Computed values

crystal & space group & functional & isochoric heat capacity (50 K) [J/(mol K)] & isochoric heat capacity (100 K) [J/(mol K)] & isochoric heat capacity (200 K) [J/(mol K)] & isochoric heat capacity (298 K) [J/(mol K)] & isochoric heat capacity (600 K) [J/(mol K)] & isochoric heat capacity (1000 K) [J/(mol K)] & experimental value \\
\hline
Cs$_3$InO$_3$ & P2$_1$/c & r2SCAN+rVV10 & 74.9 & 114.1 & 145.6 & 158.2 & 170.1 & 172.9 & - \\
CaY$_3$Mn$_4$O$_{12}$ & Pm & r2SCAN+U & 40 & 146 & 316 & 398 & 470 & 488 & - \\
GaOF & P4$_1$2$_1$2 & r²SCAN & 7.8 & 23.7 & 45.9 & 57.3 & 69.3 & 72.6 & - \\
AgCuCrF$_6$ & C2/c & r2SCAN+U & 47.7 & 99.9 & 162.0 & 189.9 & 214.2 & 220.5 & - \\
niobium(IV) bromide (NbBr4) & C2/m & r2SCAN+rVV10 & 52.5 & 90.0 & 113.0 & 119.0 & 123.5 & 124.0 & - \\
CaCu5-type LaCu5 & P6/mmm & r²SCAN & 54.0 & 108.0 & 136.8 & 143.4 & 148.2 & 149.4 & - \\
Zr$_9$Mo$_4$Co & P6$_3$/mmc & r²SCAN & 104 & 237 & 315 & 333 & 344 & 347 & - \\
silver hexacyanocobaltate(III) (Ag3Co(CN)6) & P-31m & r²SCAN & 93 & 157 & 242 & 286 & 338 & 365 & - \\
NaTCM (NaC4N3) & P-1 & r²SCAN & 35.2 & 71.2 & 108.0 & 129.6 & 160.0 & 178.4 & - \\
SrAl2O(BO3)2 & R-3c & r²SCAN & 35 & 79 & 143 & 185 & 251 & 278 & - \\
Sr$_6$HfO$_8$ & Fm-3m & r²SCAN & 64 & 162 & 278 & 322 & 360 & 369 & - \\
Sn(NH$_2$)$_2$F$_2$ & C2/m & r2SCAN+rVV10 & 21.6 & 49.5 & 90.0 & 117.9 & 160.2 & 183.6 & - \\
ZnCl2 & I-42d & r2SCAN+rVV10 & 26.7 & 46.2 & 63.9 & 69.3 & 73.5 & 74.4 & ZnCl2 (phase not stated): heat capacity 71.339 J/(mol K) (298 K, from polynomial fit against temperature) \\
Bi$_2$In$_3$S$_7$ & Cmc2$_1$ & r2SCAN+rVV10 & 112 & 200 & 265 & 283 & 295 & 298 & - \\
tricalcium tungstate (Ca3WO6) & R-3 & r²SCAN & 23 & 76 & 155 & 194 & 233 & 243 & - \\
NbO(AsO4) & P4/n & r²SCAN & 16.8 & 51.1 & 98.7 & 124.6 & 156.8 & 167.3 & - \\
NaNd$_3$GeS$_7$ & P6$_3$ & r²SCAN & 70 & 164 & 247 & 274 & 293 & 296 & - \\
Hf$_2$N$_2$S & P6$_3$/mmc & r²SCAN & 17.5 & 45.5 & 79.0 & 97.0 & 116.0 & 121.5 & - \\
YbI2 & P-3m1 & r2SCAN+rVV10 & 48.9 & 66.3 & 72.6 & 73.8 & 74.7 & 74.7 & - \\
PbGe(PO$_4$)$_2$ & C2/c & r²SCAN & 36 & 80 & 151 & 196 & 258 & 282 & - \\
melilite-type Ba$_2$CoSi$_2$O$_7$ & - & r2SCAN+U & 47 & 106 & 175 & 216 & 269 & 287 & - \\
K$_2$NaInP$_2$ & Ibam & r2SCAN+rVV10 & 50.4 & 100.2 & 133.2 & 141.6 & 147.6 & 148.8 & - \\
Cu$_3$NbSe$_3$S & R3m & r²SCAN & 60.8 & 124.8 & 172.0 & 185.6 & 196.0 & 198.4 & - \\
SrAgF$_4$ & C2/m & r²SCAN & 33.6 & 76.2 & 118.8 & 133.8 & 145.2 & 148.2 & - \\
KGa(SeO4)2 & C2/m & r²SCAN & 48 & 107 & 179 & 220 & 270 & 288 & - \\
AgHgSI & Pmma & r2SCAN+rVV10 & 58.4 & 76.8 & 91.2 & 95.6 & 98.8 & 99.2 & - \\
GaGeSb & P-3m1 & r2SCAN+rVV10 & 25.2 & 48.9 & 66.0 & 70.5 & 73.8 & 74.4 & - \\
FeSbS & P21/c & r²SCAN & 9.9 & 31.8 & 56.7 & 65.7 & 72.3 & 73.8 & - \\
ordered Ba$_{1.5}$Ca$_{0.5}$Sn & Ibam & r²SCAN & 46.8 & 64.8 & 72.0 & 73.5 & 74.4 & 74.7 & - \\
bismuth chromite (BiCrO3) & C2/c & r2SCAN+U & 19.0 & 42.0 & 79.5 & 98.5 & 117.0 & 122.0 & - \\
Y2Cl3 & C2/m & r2SCAN+rVV10 & 32.5 & 78.5 & 109.5 & 117.5 & 123.0 & 124.0 & - \\
Na$_3$AlAs$_2$ & Ibam & r²SCAN & 48.0 & 97.2 & 131.4 & 140.4 & 147.6 & 148.8 & - \\